Computed values

| Formula | Space group | Method | Result |
|---|---|---|---|
| InGaPAs | P3m1 | DFT (LDA) | unit cell volume 93.37 Å³; number of formula units Z 1 |
| Rb4K4I7Br | P-43m | r2SCAN+rVV10 | unit cell volume 625.3 Å³; number of formula units Z 1; volume per atom 39.08 Å³ |
| Zr6N | P-31m | SevenNet-0 (machine-learned potential) | unit cell volume (7 atoms) 148.8 Å³; volume per atom 21.26 Å³ |
| Y3Sc3B2N8 | R3m | DFT-r2SCAN | unit cell volume (hexagonal axes, Z = 3) 532.6 Å³; volume per atom 11.10 Å³ |
| NaTiFeBiO6 | R3 | DFT-HSE06 | unit cell volume (hexagonal axes, Z = 3) 346.6 Å³ |
| Na5Li4NS3 | P-43m | DFT-r2SCAN | unit cell volume 221.8 Å³; number of formula units Z 1 |
| Te2SO7 | Pmn21 | r2SCAN+D4 | unit cell volume (20 atoms) 287.8 Å³ |
| Cr2In | I4/mmm | DFT-PBEsol | unit cell volume (6 atoms) 84.58 Å³ |
| Mg3TaNb2Pt6 | Cmmm | SevenNet-l3i5 (machine-learned potential) | unit cell volume (24 atoms) 399.8 Å³ |
| Ti2Ru3RhAl2 | P4/mmm | r2SCAN+SOC | unit cell volume 110.8 Å³; number of atoms in the cell 8; volume per atom 13.86 Å³ |
| Cu4TiSe4 | P-43m | DFT-r2SCAN | unit cell volume 176.9 Å³; number of atoms in the cell 9 |
| MnCr2Co | P3m1 | PET-OMat-S (machine-learned potential) | unit cell volume 44.61 Å³; number of formula units Z 1 |
| B2NP | C2/m | PET-OMat-S+D3(BJ) (machine-learned potential) | unit cell volume 186.8 Å³; number of formula units Z 4; volume per atom 11.67 Å³ |
| Cs2HfF4Cl2 | C2/m | DFT (LDA) | unit cell volume 393.1 Å³; number of atoms in the cell 18 |
| LiMgGaF6 | P-31c | DFT-r2SCAN | unit cell volume 180.9 Å³; number of atoms in the cell 18; volume per atom 10.05 Å³ |
| Dy2CuO4 | I4/mmm | DFT-r2SCAN | unit cell volume (Z = 2) 171.4 Å³ |
| Ga4P3N | Pm-3m | PET-OMat-S (machine-learned potential) | unit cell volume 123.9 Å³; number of atoms in the cell 8 |
| CrOsO4 | I4_1md | r2SCAN+rVV10 | unit cell volume (24 atoms) 244.8 Å³; volume per atom 10.20 Å³ |
| Co2ZnGa | P4/mmm | DFT-r2SCAN | unit cell volume (Z = 1) 47.16 Å³ |
| C14 Laves phase TiCr2 | - | r2SCAN+rVV10 | unit cell volume (12 atoms) 157.8 Å³ |
| ThCu3 | P6_3/mmc | DFT-r2SCAN | unit cell volume (8 atoms) 142.8 Å³; volume per atom 17.85 Å³ |
| TiAgSi2 | P4/nmm | DFT-r2SCAN | unit cell volume (Z = 2) 122.0 Å³ |
| TaHf2N3 | P-6m2 | DFT-PBEsol | unit cell volume 67.73 Å³; number of formula units Z 1; volume per atom 11.29 Å³ |
| Sc4Sb2BiP | P-3m1 | DFT (LDA) | unit cell volume 181.1 Å³; number of atoms in the cell 8; volume per atom 22.64 Å³ |
| Ba3Dy2P4S16 | Pbcn | DFT-PBE | unit cell volume 2588 Å³; number of atoms in the cell 100 |
| V4MoC4 | I4/m | DFT-r2SCAN | unit cell volume 180.0 Å³; number of formula units Z 2 |
| LiBiSCl2 | Cmcm | PBE+D3(BJ) | unit cell volume 427.3 Å³; number of atoms in the cell 20 |
| Ni2Cu2AlIn2 | Amm2 | PET-OMat-S (machine-learned potential) | unit cell volume (28 atoms) 405.8 Å³ |
| Na2O | Pn-3m | DFT (LDA) | unit cell volume (6 atoms) 119.2 Å³ |
| BaAg2SiSe4 | I-42m | r2SCAN+rVV10 | unit cell volume (Z = 2) 411.2 Å³ |
| barium monosulfide (BaS) | P6_3mc | DFT-r2SCAN | unit cell volume (8 atoms) 310.6 Å³ |
| Sc5IrPt4 | P4/mmm | DFT-PBEsol | unit cell volume 170.9 Å³; number of formula units Z 1 |